CaSn2O3 in Pnma, Ca vacancy by the study of a defect in DD-RSH-CAM (with r2SCAN+rVV10's lattice and size correction) → EA − E_VBM of the defect (DD-RSH-CAM) 1.77 eV, distance of the deepest charge transition level from the closer band edge, calculated with DD-RSH-CAM 0.84 eV